Simulation summary

C11H11Cl2N3O3 (P-1, No. 2) by r²SCAN+rVV10 -> volume of the conventional unit cell (Z = 2) 606.6 Å³
PbTh3C2 (P6_3/mmc, No. 194) by r2SCAN -> volume of the conventional unit cell 284.6 Å³, number of formula units Z 2, volume per atom 23.72 Å³